First-principles data

[DFT-PBEsol] MoCo₂ (Immm, #71): B_0 = 271 GPa
[DFT-r2SCAN] MgCdS2 (Pmn21): B_0 = 54 GPa
[DFT-r2SCAN] Cu₂ScAlO₄ (P3̄m1, #164): B_0 = 163 GPa
[DFT-r2SCAN] BaSO₄ (P2₁/c, #14): B_0 = 58 GPa [measured: BaSO4 (orthorhombic, Pnma): bulk modulus 52.9 GPa (single crystal, 288 K, Reuss value from single-crystal elastic constants)]
[DFT-r2SCAN] AgOF (P1̄, #2): B_0 = 30 GPa
[DFT-r2SCAN] MgPd₅Cd₂ (I4/mmm, #139): B_0 = 135 GPa
[r2SCAN+rVV10] CaIn₂As₂ (R3̄m, #166): B_0 = 55 GPa
[DFT-r2SCAN] Y₂Ir₂Al (C2/c, #15): B_0 = 123 GPa
[DFT-PBEsol] Sc₆UO₁₂ (R3̄, #148): B_0 = 166 GPa
[DFT-r2SCAN] CoMn₅S₈ (F4̄3m, #216): B_0 = 72 GPa
[DFT-PBEsol] Cu (Fm-3m): B_0 = 166 GPa [measured: bulk modulus 140 GPa (cold-drawn)]
[HSE06+D3] fluorite-type AuGa₂: B_0 = 105 GPa